With DFT (r2SCAN), we obtain for crystalline W3Cu on amorphous ZrO2 with 7 O/nm² between them (remark: a learned potential made the glass; this method failed its lab check) a gate electrode EWF of 4.514 eV.
Calculations on Al$_2$O$_3$ with a largely disordered LaMo metal gate, with 7 O/nm² at the interface with DFT (r2SCAN) (remark: a learned potential made the glass; this method failed its lab check) yield a gate electrode EWF of 2.956 eV.
With DFT (r2SCAN), we obtain for crystalline Zr3MoN4 on amorphous ZrO2 (remark: a learned potential made the glass; this method failed its lab check) a gate electrode EWF of 3.519 eV.
Calculations on Pb3Mg on amorphous SiO2 with DFT (r2SCAN) (remark: a learned potential made the glass) yield a gate electrode EWF of 3.724 eV, a work function Φ of the detached electrode of 3.777 eV and an unrelaxed work of adhesion of 0.283 J/m^2.
Calculations on ZrO$_2$ with a Nb$_3$Fe metal gate with DFT (r2SCAN) (remark: a learned potential made the glass; this method failed a lab check: effective work function on HfO₂) yield a gate electrode EWF of 3.848 eV.
With DFT (r2SCAN), we obtain for Al$_2$O$_3$ with a NiV metal gate (remark: a learned potential made the glass; this method failed a lab check: effective work function on HfO₂) a gate electrode EWF of 4.28 eV.
Calculations on Al3Ru on amorphous Al2O3 with DFT (r2SCAN) (remark: a learned potential made the glass; this method failed a lab check: effective work function on HfO₂) yield a gate electrode EWF of 3.618 eV.